Simulation summary

When Be4SO3 (Cm) is calculated with DFT-PBEsol, the average high-frequency dielectric constant is 4.022, the mean coefficient of linear thermal expansion at T = 300 K is 10.66 ppm/K, the average Grüneisen parameter at 300 K is 1.646, the CP(T = 300 K) is 125.52 J/(mol K), the absolute entropy at 298.15 K is 84.80 J/(mol K) and the static refractive index n(0) averaged over directions is 2.006.

When cubic Pb2AlTaO6 (Fm-3m) is calculated with DFT-PBEsol, the average high-frequency dielectric constant is 6.582, the mean coefficient of linear thermal expansion at T = 300 K is 13.58 ppm/K, the average Grüneisen parameter at 300 K is 2.771, the CP(T = 300 K) is 207.3 J/(mol K), the absolute entropy at 298.15 K is 262.7 J/(mol K) and the static refractive index n(0) averaged over directions is 2.566.

When cubic BaSrAlTaO6 (F-43m) is calculated with DFT-PBEsol, the average high-frequency dielectric constant is 4.562, the mean coefficient of linear thermal expansion at T = 300 K is 7.963 ppm/K, the average Grüneisen parameter at 300 K is 1.606, the CP(T = 300 K) is 198.2 J/(mol K), the absolute entropy at 298.15 K is 206.6 J/(mol K) and the static refractive index n(0) averaged over directions is 2.136.

When cubic Rb4HCl3 (Pm-3m) is calculated with DFT-PBEsol, the average high-frequency dielectric constant is 2.500, the mean coefficient of linear thermal expansion at T = 300 K is 42.32 ppm/K, the average Grüneisen parameter at 300 K is 1.719, the CP(T = 300 K) is 202.56 J/(mol K), the absolute entropy at 298.15 K is 361.92 J/(mol K) and the static refractive index n(0) averaged over directions is 1.581.

We ran DFT-PBEsol on orthorhombic AlVO4 (Cmcm) and found that its average high-frequency dielectric constant is 4.142, its mean coefficient of linear thermal expansion at T = 300 K is 5.733 ppm/K, its average Grüneisen parameter at 300 K is 0.712, its CP(T = 300 K) is 103.20 J/(mol K), its absolute entropy at 298.15 K is 85.20 J/(mol K) and its static refractive index n(0) averaged over directions is 2.035.

We ran DFT-PBEsol on Cu3ScIn2O6 (C2/m) (remark: doubtful: it relaxed to a cell whose proportions differ from the given one's by over 8%) and found that its average high-frequency dielectric constant is 5.645, its mean coefficient of linear thermal expansion at T = 300 K is 2.610 ppm/K, its average Grüneisen parameter at 300 K is 0.401, its CP(T = 300 K) is 241.8 J/(mol K), its absolute entropy at 298.15 K is 289.8 J/(mol K) and its static refractive index n(0) averaged over directions is 2.376.

We ran DFT-PBEsol on Y2Tl2TeS3 (Cm) and found that its average high-frequency dielectric constant is 8.820, its mean coefficient of linear thermal expansion at T = 300 K is 19.34 ppm/K, its average Grüneisen parameter at 300 K is 1.734, its CP(T = 300 K) is 196.56 J/(mol K), its absolute entropy at 298.15 K is 337.28 J/(mol K) and its static refractive index n(0) averaged over directions is 2.970.

When tetragonal MgGeN2 (I-42d) is calculated with DFT-PBEsol, the average high-frequency dielectric constant is 5.101, the mean coefficient of linear thermal expansion at T = 300 K is 3.881 ppm/K, the average Grüneisen parameter at 300 K is 0.743, the CP(T = 300 K) is 69.48 J/(mol K), the absolute entropy at 298.15 K is 58.80 J/(mol K) and the static refractive index n(0) averaged over directions is 2.259.

When tetragonal InPO4 (I41/amd) is calculated with DFT-PBEsol, the average high-frequency dielectric constant is 3.475, the mean coefficient of linear thermal expansion at T = 300 K is 6.396 ppm/K, the α⊥c(300 K) is 8.164 ppm/K, the linear thermal expansion coefficient parallel to the c axis at 300 K is 2.859 ppm/K, the average Grüneisen parameter at 300 K is 1.041 and the CP(T = 300 K) is 102.66 J/(mol K).

We ran DFT-PBEsol on Ca2SnPtO6 (C2/m) and found that its average high-frequency dielectric constant is 5.340, its mean coefficient of linear thermal expansion at T = 300 K is 8.369 ppm/K, its average Grüneisen parameter at 300 K is 1.377, its CP(T = 300 K) is 196.1 J/(mol K), its absolute entropy at 298.15 K is 188.7 J/(mol K) and its static refractive index n(0) averaged over directions is 2.311.

We ran DFT-PBEsol on monoclinic SiC3O8 (C2) and found that its average high-frequency dielectric constant is 3.095, its mean coefficient of linear thermal expansion at T = 300 K is 7.229 ppm/K, its average Grüneisen parameter at 300 K is 0.793, its CP(T = 300 K) is 152.5 J/(mol K), its absolute entropy at 298.15 K is 115.79 J/(mol K) and its static refractive index n(0) averaged over directions is 1.759.

We ran DFT-PBEsol on monoclinic Ag2Al2SeS3 (C2) and found that its average high-frequency dielectric constant is 6.406, its mean coefficient of linear thermal expansion at T = 300 K is 4.221 ppm/K, its average Grüneisen parameter at 300 K is 0.518, its CP(T = 300 K) is 178.32 J/(mol K), its absolute entropy at 298.15 K is 262.96 J/(mol K) and its static refractive index n(0) averaged over directions is 2.531.

We ran DFT-PBEsol on tetragonal Sr2BrCl3 (P-4m2) and found that its average high-frequency dielectric constant is 3.123, its mean coefficient of linear thermal expansion at T = 300 K is 24.19 ppm/K, its average Grüneisen parameter at 300 K is 1.895, its CP(T = 300 K) is 150.96 J/(mol K), its absolute entropy at 298.15 K is 243.54 J/(mol K) and its static refractive index n(0) averaged over directions is 1.767.